HSE06 hybrid DFT run on monoclinic Na2CrF4 in P21/c, no. 14 finished: volume of the conventional unit cell (Z = 2) = 182.6 Å³, volume per atom = 13.04 Å³
r2SCAN meta-GGA run on cubic ordered Mg0.75Zn0.25O in Pm-3m, no. 221 finished: volume of the conventional unit cell = 74.98 Å³, number of atoms in the cell = 8